First-principles data

Calculations on In2SeS2 [P-3m1] with HSE06 + SOC yield a undoped Seebeck coefficient (a, 600 K) of -699 μV/K, a undoped Seebeck coefficient (a, 900 K) of -468 μV/K, a undoped Seebeck coefficient (c, 600 K) of -220 μV/K and a undoped Seebeck coefficient (c, 900 K) of -151 μV/K.
With r²SCAN + SOC, we obtain for CuSi2P3 [Cc] (remark: The undoped crystal's own electrons and holes change the coefficient by 10 μV/K or more up to 10¹⁸ per cm³ at 600 K and up to 10¹⁹ at 900 K, and the second set's often at heavier doping and lower temperature too. Those values, of which some even have their sign reversed, hang on the gap, and on giving electrons and holes the same relaxation time. r2SCAN usually makes a gap too narrow. HSE06 gives these bands a gap of 0.98 eV) a undoped Seebeck coefficient (best conducting, 300 K) of -157 μV/K, a undoped Seebeck coefficient (best conducting, 600 K) of -78 μV/K, a undoped Seebeck coefficient (best conducting, 900 K) of -58 μV/K, a undoped Seebeck coefficient (second, 300 K) of -887 μV/K, a undoped Seebeck coefficient (second, 600 K) of -495 μV/K and a undoped Seebeck coefficient (second, 900 K) of 8 μV/K.
With r²SCAN + SOC, we obtain for monoclinic Bi2Rh (remark: The undoped crystal's own electrons and holes change the coefficient by 10 μV/K or more up to 10²⁰ per cm³ at 300 K, up to 10²¹ at 600 K and up to 10²¹ at 900 K, and the second set's often at heavier doping and lower temperature too. Those values, of which some even have their sign reversed, hang on the overlap, and on giving electrons and holes the same relaxation time. HSE06 gives these bands no gap) a undoped Seebeck coefficient (third, 300 K) of 61 μV/K, a undoped Seebeck coefficient (third, 600 K) of 19 μV/K and a undoped Seebeck coefficient (third, 900 K) of -17 μV/K.
Calculations on YBaSe2F [P4/mmm] with r²SCAN + SOC yield a undoped Seebeck coefficient (a, 900 K) of -286 μV/K and a undoped Seebeck coefficient (c, 900 K) of -366 μV/K.
With HSE06 + SOC, we obtain for CuGaSeS [Cc] a undoped Seebeck coefficient (best conducting, 900 K) of -502 μV/K, a undoped Seebeck coefficient (second, 900 K) of -706 μV/K and a undoped Seebeck coefficient (third, 900 K) of -630 μV/K.
With r²SCAN + SOC, we obtain for wurtzite CdS [P63mc] a undoped Seebeck coefficient (900 K) of -683 μV/K.
Calculations on SnCaSr [Pnma] with r²SCAN + SOC (remark: The undoped crystal's own electrons and holes change the coefficient by 10 μV/K or more up to 10¹⁸ per cm³ at 600 K and up to 10¹⁹ at 900 K, and the second set's often at heavier doping and lower temperature too. Those values, of which some even have their sign reversed, hang on the gap, and on giving electrons and holes the same relaxation time. r2SCAN usually makes a gap too narrow. HSE06 gives these bands a gap of 0.64 eV) yield a undoped Seebeck coefficient (a, 300 K) of 648 μV/K, a undoped Seebeck coefficient (a, 600 K) of 279 μV/K, a undoped Seebeck coefficient (a, 900 K) of 112 μV/K, a undoped Seebeck coefficient (b, 300 K) of -932 μV/K, a undoped Seebeck coefficient (b, 600 K) of -503 μV/K and a undoped Seebeck coefficient (b, 900 K) of -355 μV/K.
Calculations on SnMgCu2Te4 [I-42m] with r²SCAN + SOC (remark: The undoped crystal's own electrons and holes change the coefficient by 10 μV/K or more up to 10¹⁹ per cm³ at 600 K and up to 10²⁰ at 900 K, and the second set's often at heavier doping and lower temperature too. Those values, of which some even have their sign reversed, hang on the gap, and on giving electrons and holes the same relaxation time. r2SCAN usually makes a gap too narrow. HSE06 gives these bands a gap of 0.75 eV) yield a undoped Seebeck coefficient (a, 300 K) of -199 μV/K, a undoped Seebeck coefficient (a, 600 K) of -106 μV/K, a undoped Seebeck coefficient (a, 900 K) of -62 μV/K, a undoped Seebeck coefficient (c, 300 K) of -131 μV/K, a undoped Seebeck coefficient (c, 600 K) of -13 μV/K and a undoped Seebeck coefficient (c, 900 K) of 57 μV/K.